DFT results

* BaLa5Te8 (I-4, no. 82): r2SCAN+rVV10 energy above hull (E_hull) 5 meV per atom, cohesive energy per atom 5.01 eV/atom, electronic density of states at the Fermi level N(EF) 0.63 per eV per atom, bare electronic specific heat coefficient γ 20.9 mJ/(mol K²), density ρ 6.62 g/cm3, DFT+SOC formation energy -1.904 eV/atom